Calculated properties

* As$_{3}$N$_{5}$ [C2/c]: vdW-DF2 conventional cell volume 528.7 Å³, number of formula units Z 4
* ZnAl$_{3}$GeN$_{5}$ [P2$_{1}$]: HSE cell volume V (Z = 4) 430.4 Å³, volume per atom 10.76 Å³
* NaSbN$_{2}$ [R$\bar{3}$m]: SCAN unit-cell volume (hexagonal axes, 12 atoms) 149.3 Å³
* TiTaC$_{2}$ [R3m]: LDA cell volume (hexagonal axes) 157.2 Å³, number of formula units Z 3
* KBaAu$_{3}$H$_{6}$ [R3]: r²SCAN cell volume V (hexagonal axes, Z = 3) 740.9 Å³
* ordered GeS$_{0.5}$Se$_{0.5}$ [R$\bar{3}$m]: PET-OMat-S (machine-learned potential) unit cell volume (hexagonal axes, 12 atoms) 257.1 Å³, volume per atom 21.43 Å³
* 2H-zinc monoselenide: GGA-PBE volume of the conventional unit cell 95.29 Å³, number of formula units Z 2
* Cs$_{2}$RbTcO$_{4}$ [I$\bar{4}$2m]: GGA-PBEsol unit cell volume (16 atoms) 369.6 Å³
* Rb$_{2}$TiCl$_{4}$Br$_{2}$ [I4/mmm]: GGA-PBEsol unit cell volume 514.1 Å³, number of formula units Z 2
* Nb$_{2}$W$_{2}$S$_{7}$Se [P3m1]: r2SCAN+D3(BJ) volume of the unit cell 227.4 Å³, number of formula units Z 1
* HfZr$_{2}$CN$_{2}$ [Cmcm]: PET-MAD-S 1.6 (machine-learned potential) unit cell volume (24 atoms) 295.2 Å³
* Zr$_{2}$CrWN$_{4}$ [C2/m]: GGA-PBEsol unit cell volume 166.7 Å³, number of atoms in the cell 16
* Ag$_{2}$CdGeTe$_{2}$S$_{2}$ [C2]: r2SCAN+rVV10 volume of the unit cell 425.1 Å³, number of atoms in the cell 16
* NaCuTe [P2$_{1}$/m]: r2SCAN+rVV10 conventional cell volume (6 atoms) 132.7 Å³, volume per atom 22.12 Å³
* MgAl$_{2}$SiP$_{4}$ [Pc]: r²SCAN volume of the conventional unit cell (Z = 2) 332.2 Å³
* RbSnCl$_{2}$I [P$\bar{1}$]: HSE cell volume V 390.9 Å³, number of formula units Z 2
* V2MnCo3Si2 [Pn-3m]: r²SCAN volume of the unit cell (Z = 2) 177.8 Å³
* In$_{3}$BP$_{3}$As [R3m]: SevenNet-0 (machine-learned potential) unit cell volume (hexagonal axes) 556.7 Å³, number of formula units Z 3
* Cs$_{4}$Ga$_{2}$H$_{8}$ClF [I4/mmm]: PET-MAD-S 1.6+D3(BJ) (machine-learned potential) cell volume (Z = 2) 754.7 Å³, volume per atom 23.59 Å³
* Th$_{2}$Mo$_{2}$C$_{3}$ [C2/m]: r²SCAN unit cell volume (Z = 2) 223.4 Å³
* double perovskite Ba$_{2}$ZnMoO$_{6}$: r²SCAN unit cell volume (40 atoms) 533.6 Å³
* RbKBr2F2 [Cmcm]: GGA-PBEsol volume of the conventional unit cell 598.7 Å³, number of formula units Z 4
* SrCo$_{2}$Al$_{9}$ [P6/mmm]: r²SCAN conventional cell volume 208.1 Å³, number of formula units Z 1, volume per atom 17.34 Å³
* NbSI [F-43m]: r2SCAN+rVV10 unit cell volume (Z = 16) 1229 Å³, volume per atom 25.61 Å³
* UN2 [Fm-3m]: TM volume of the conventional unit cell 144.1 Å³, number of formula units Z 4
* Al$_{5}$Sb$_{4}$P [I$\bar{4}$]: r2SCAN+rVV10 cell volume V 543.0 Å³, number of formula units Z 2
* Sn$_{6}$SSe$_{5}$ [C2/m]: GGA-PBEsol unit-cell volume (Z = 2) 621.0 Å³
* NaMoTl$_{2}$F$_{6}$ [Fm$\bar{3}$m]: r2SCAN+rVV10 volume of the conventional unit cell 621.4 Å³, number of formula units Z 4
* GeZrF$_{6}$ [Cmme]: r²SCAN conventional cell volume 433.6 Å³, number of atoms in the cell 32
* TaMoCN [P3m1]: SevenNet-0 (machine-learned potential) unit cell volume 173.7 Å³, number of atoms in the cell 16
* chalcopyrite MgSiN2 [I-42d]: LDA unit cell volume 166.3 Å³, number of atoms in the cell 16
* MgSc$_{2}$GeO$_{6}$ [R3]: MACE-MPA-0 (machine-learned potential) unit cell volume (hexagonal axes) 328.4 Å³, number of formula units Z 3